DFT results

DFT (r2SCAN) gives LaRh2Al2 (I4/mmm) a D(EF) of 0.52 per eV per atom.
DFT (r2SCAN) predicts that CaAu (Pnma) has a bulk modulus of 54 GPa.
DFT (r2SCAN) predicts that Y3ONSe2 (C2/m) has a F_vib including zero-point energy at 50 K of 44 meV/atom, a F_vib including zero-point energy at 100 K of 41 meV/atom, a F_vib including zero-point energy at 200 K of 26 meV/atom, a F_vib including zero-point energy at 298 K of 2 meV/atom, a F_vib including zero-point energy at 600 K of -114 meV/atom and a F_vib including zero-point energy at 1000 K of -325 meV/atom.
r2SCAN+rVV10 predicts that BaHg2Br6 (C2/c) has an avg. Bader charge (Ba) of 1.58 e, an avg. Bader charge (Hg) of 0.72 e and an avg. Bader charge (Br) of -0.50 e.